When InBi [P4/nmm, tetragonal] is calculated with rVV10, the conventional cell volume (Z = 2) is 128.4 Å³ and the volume per atom is 32.09 Å³.
When cryolite-type K₃YF₆ [P2₁/c, monoclinic] is calculated with MS2, the conventional cell volume is 372.4 Å³, the number of formula units Z is 2 and the volume per atom is 18.62 Å³.
When HfGeO₄ [P-42₁m, tetragonal] is calculated with AM05, the conventional cell volume is 131.1 Å³ and the number of atoms in the cell is 12.
When CsCaHCl₂ [P4/mmm, tetragonal] is calculated with r²SCAN+rVV10, the conventional cell volume (Z = 1) is 134.2 Å³.
We ran vdW-DF-cx on MgPb3S4 [P3m1] and found that its conventional cell volume (8 atoms) is 249.9 Å³.
When TaTiSe4 [P-3m1] is calculated with PBE+D3(BJ), the conventional cell volume (Z = 2) is 254.4 Å³.
We ran DFT-HSE06 on Ba2AuP [Fm-3m] and found that its conventional cell volume is 490.2 Å³, its number of formula units Z is 4 and its volume per atom is 30.64 Å³.
We ran r²SCAN+rVV10 on Cs₂OsO₄Cl₂ [R3m, rhombohedral] and found that its conventional cell volume (hexagonal axes, 27 atoms) is 772.2 Å³ and its volume per atom is 28.60 Å³.
When Na₂TlBiIBr₅ [P1, triclinic] is calculated with DFT-r2SCAN, the conventional cell volume is 354.3 Å³, the number of formula units Z is 1 and the volume per atom is 35.43 Å³.
We ran r²SCAN+rVV10 on hcp Tc [P6₃/mmc, hexagonal] and found that its conventional cell volume is 28.24 Å³ and its number of atoms in the cell is 2.
We ran DFT-HSE06 on La₄Ti₂ReO₁₂ [R-3, rhombohedral] and found that its conventional cell volume (hexagonal axes, Z = 3) is 708.5 Å³.
We ran DFT-PBEsol on Sc₂TiNbGe₂ [P-4m2, tetragonal] and found that its conventional cell volume is 109.1 Å³ and its number of atoms in the cell is 6.
When Sr₂HfZrO₆ [P4/mcc, tetragonal] is calculated with DFT-r2SCAN, the conventional cell volume is 275.9 Å³, the number of formula units Z is 2 and the volume per atom is 13.80 Å³.
We ran MACE-MPA-0 (machine-learned potential) on MgMoO₄ [C2/c, monoclinic] and found that its conventional cell volume is 280.8 Å³ and its number of atoms in the cell is 24.
When NbPS [Immm] is calculated with optB88-vdW, the conventional cell volume (Z = 4) is 200.6 Å³ and the volume per atom is 16.72 Å³.
We ran MACE-MPA-0 (machine-learned potential) on Co3Pt3Al2 [Fmmm] and found that its conventional cell volume (Z = 4) is 431.4 Å³.
When SrCa₃Ag₆Al₂ [R3m, rhombohedral] is calculated with r²SCAN+SOC, the conventional cell volume (hexagonal axes) is 792.4 Å³ and the number of formula units Z is 3.
We ran r²SCANh on Mg₈Cd₄Zn₃SnS₁₆ [I-4m2, tetragonal] and found that its conventional cell volume is 1485 Å³ and its number of atoms in the cell is 64.
When Ba₂NiO₄ [I4/mmm, tetragonal] is calculated with r²SCAN+U, the conventional cell volume (Z = 2) is 206.9 Å³.
When B2 TiAu [Pm-3m] is calculated with DFT-PBEsol, the conventional cell volume (Z = 1) is 33.41 Å³.
When HfIrSn [P-62m, hexagonal] is calculated with DFT-r2SCAN, the conventional cell volume (Z = 3) is 170.7 Å³.
We ran r²SCAN+rVV10 on Li₂AuSb [P6₃/mmc, hexagonal] and found that its conventional cell volume (8 atoms) is 157.4 Å³.
We ran DFT-PBEsol on Fe₃CoPd₂ [P2/m, monoclinic] and found that its conventional cell volume (6 atoms) is 74.88 Å³ and its volume per atom is 12.48 Å³.
We ran PET-OMat-S (machine-learned potential) on HgZnBiI [P3m1] and found that its conventional cell volume (Z = 1) is 150.2 Å³.
When Ba₂MnCrO₆ [C2/m, monoclinic] is calculated with r²SCAN+U, the conventional cell volume is 274.4 Å³ and the number of formula units Z is 2.
When omega-WB₂ is calculated with DFT (LDA), the conventional cell volume (12 atoms) is 106.9 Å³.
We ran DFT-r2SCAN on HfTi2Sn [Cmcm] and found that its conventional cell volume (16 atoms) is 307.4 Å³.
We ran DFT-r2SCAN on PbHgSTe [I-4m2, tetragonal] and found that its conventional cell volume (Z = 4) is 445.9 Å³ and its volume per atom is 27.87 Å³.
We ran PET-OMat-S (machine-learned potential) on Nb₄C₃N [Pm-3m, cubic] and found that its conventional cell volume (Z = 1) is 90.73 Å³.
When In₂AsP [P-4m2, tetragonal] is calculated with DFT-r2SCAN, the conventional cell volume is 108.3 Å³ and the number of formula units Z is 1.
When β-Ge₃N₄ [P6₃/m, hexagonal] is calculated with DFT-PBE, the conventional cell volume is 178.1 Å³ and the number of formula units Z is 2.
When Sc₃AlN₄ [Pmn2₁, orthorhombic] is calculated with DFT-r2SCAN, the conventional cell volume is 882.4 Å³ and the number of formula units Z is 10.